Cd2Mg3S4Te (R3m)
functional: PW91
unit-cell volume (hexagonal axes): 793.5 Å³
number of formula units Z: 3

GaHF4 (#2)
functional: r²SCAN+rVV10
unit-cell volume: 730.1 Å³
number of atoms in the cell: 72

LaPu2B6C3 (#166)
functional: PET-OMat-S (machine-learned potential)
remark: not the ground state
unit-cell volume (hexagonal axes): 424.1 Å³
number of atoms in the cell: 36

ScNb2Al4 (#139)
functional: r²SCAN
unit-cell volume: 248.9 Å³
number of atoms in the cell: 14
volume per atom: 17.78 Å³

Ga6As3P2Sb (Cm)
functional: r²SCAN
unit-cell volume (24 atoms): 553.1 Å³
volume per atom: 23.05 Å³

Sr2HfTiO6 (#225)
functional: MACE-MPA-0 (machine-learned potential)
unit-cell volume: 527.7 Å³
number of formula units Z: 4

NaSrAuHgAs2 (#51)
functional: GGA-PBEsol
unit-cell volume (12 atoms): 293.0 Å³

Sr2Pt3InSn4 (#115)
functional: r²SCAN
unit-cell volume (10 atoms): 240.7 Å³